DFT results

Compound & Symmetry & Theory & Elastic shear modulus [GPa] & Elastic modulus (E) [GPa] \\
\hline
HgK$_{2}$I$_{4}$ & P2$_{1}$ & r2SCAN+rVV10 & 6 & 15 \\